{"formula": "MgV5O10", "sg": "P1", "xc": "r2SCAN+U shifted to the HSE06 gap", "refractive index at 589 nm at 48° to the c axis": 2.03, "index of refraction at 589 nm along a principal axis tilted 23° from b": 2.49, "refractive index at 589 nm at 47° to the c axis": 2.72}
{"formula": "Bi2SnF8", "sg": "C2/m", "xc": "r2SCAN shifted to the HSE06 gap with spin–orbit coupling", "refractive index at 589 nm at 27° to the c axis": 1.92, "RI at 589 nm (along b)": 1.95, "refractive index at 589 nm in a direction 14° from the a axis": 1.95}
{"formula": "C12H8N2O4S2", "sg": "C2/c", "xc": "r2SCAN+rVV10 shifted to the HSE06 gap", "n (λ = 589 nm, E nearly ⊥ bc)": 1.77, "RI at 589 nm (along b)": 2.19, "refractive index at 589 nm at 7° to the c axis": 2.35}
{"formula": "ZnMoO4·H2O", "sg": "C2/c", "xc": "r2SCAN shifted to the HSE06 gap", "nc(589 nm)": 1.87, "RI at 589 nm (along b)": 1.88, "refractive index at 589 nm normal to the bc plane": 1.97}
{"formula": "YAl3N4", "sg": "Cm", "xc": "r2SCAN shifted to the HSE06 gap", "refractive index at 589 nm in a direction 18° from the a axis": 2.20, "RI at 589 nm (along b)": 2.25, "refractive index at 589 nm at 46° to the c axis": 2.28}
{"formula": "NiP3O9", "sg": "Pbcm", "xc": "r2SCAN+U shifted to the HSE06 gap", "refractive index na at 589 nm": 2.01, "RI at 589 nm (along b)": 1.82, "nc(589 nm)": 1.67}
{"formula": "PbU2S5", "sg": "P21/c", "xc": "r2SCAN shifted to the HSE06 gap", "refractive index at 589 nm in a direction 29° from the a axis": 2.75, "refractive index at 589 nm at 29° to the c axis": 2.90, "RI at 589 nm (along b)": 3.31}
{"formula": "K2MoBr5Cl", "sg": "C2", "xc": "r2SCAN+U+rVV10 shifted to the HSE06 gap", "refractive index at 589 nm in a direction 3° from the a axis": 2.03, "refractive index approximately perpendicular to (001) at a wavelength of 589 nm": 2.03, "RI at 589 nm (along b)": 2.19}
{"formula": "Ag5SbS4Cl2", "sg": "Amm2", "xc": "r2SCAN shifted to the HSE06 gap", "refractive index na at 589 nm": 2.83, "RI at 589 nm (along b)": 2.93, "nc(589 nm)": 2.85}
{"formula": "TmAcWO6", "sg": "P312", "xc": "r2SCAN shifted to the HSE06 gap", "ordinary-ray index of refraction at a wavelength of 589 nm": 2.09, "nc(589 nm)": 2.04}
{"formula": "VP4O12", "sg": "C2/c", "xc": "r2SCAN+U shifted to the HSE06 gap", "RI at 589 nm (along b)": 1.70, "refractive index at 589 nm normal to the ab plane": 1.72, "refractive index na at 589 nm": 1.91}
{"formula": "Ac2OsO6", "sg": "P21/c", "xc": "r2SCAN shifted to the HSE06 gap", "refractive index at 589 nm in a direction 16° from the a axis": 2.26, "RI at 589 nm (along b)": 2.31, "refractive index at 589 nm at 48° to the c axis": 2.62}